[the Bethe-Salpeter equation for an X-ray absorption spectrum (on r2SCAN's bands)] monoclinic C2F4 (No. 14): cross-section at the first peak of the C K edge by the Bethe-Salpeter equation = 7.10 Mb